First-principles data

Within r²SCAN, tetragonal CuNiCo in I4mm (remark: another spin order may be lower) is found to have a magnetic moment of 2.45 μB/formula unit.
orthorhombic BeKH3 in Pnma was studied in r2SCAN+rVV10, where its net moment per formula unit equals 0.00 μB.
Within LDA+U, CoSi4O10 in P4/ncc (remark: another spin order may be lower) is found to have a magnetic moment of 3.0 μB per formula unit.
Within r2SCAN+rVV10, tetragonal SnPb2CaTe4 in P4/mmm is found to have a net magnetic moment per formula unit of 0.00 μB.
Within r²SCAN, tetragonal PtRhNiV in I-4m2 is found to have a net moment of 0.00 μB per formula unit.
orthorhombic CeBaO2I in Cmcm was studied in r2SCAN+U, where its total magnetic moment equals 0.00 μB per formula unit.
Within r2SCAN+rVV10, Cd4FeOSe4 in I-4 (remark: another spin order may be lower) is found to have a magnetic moment per formula unit of 4.01 μB.
orthorhombic RhCeAs in Pnma was studied in PBE0, where its net moment per formula unit equals 0.11 μB.
B2 ZnTm was studied in PBEsol (remark: another spin order may be lower), where its magnetic moment equals 1.26 μB per formula unit.
triclinic VCs2I4Br2 in P-1 was studied in r2SCAN+U+rVV10, where its net moment equals 1.00 μB per formula unit.
triclinic lithium pyrophosphate in P-1 was studied in HSE06, where its total spin moment equals 0.00 μB per formula unit.
Within r2SCAN+U, orthorhombic V10SrO15 in Cmce (remark: the magnetic order is undecided) is found to have a magnetic moment of 0.00 μB per formula unit.
Within HSE06, monoclinic Al4Ga2O9 in C2/c is found to have a net moment of 0.00 μB/formula unit.
Dy2ScAlO6 in P21/c was studied in r2SCAN+rVV10 (remark: 4f moments left out), where its magnetic moment equals 0.00 μB per formula unit.
Within r2SCAN+rVV10, tetragonal FLiBe in I-42m is found to have a net magnetic moment of 0.00 μB per formula unit.
rhombohedral Eu2PBr in R-3m was studied in r2SCAN+rVV10, where its magnetic moment per formula unit equals 14.0 μB.